Computed values

With r2SCAN+U, we obtain for K2Mn3Fe2O10 (C2/m) a modulus of rigidity (G) of 35 GPa and a Young's modulus (Y) of 91 GPa.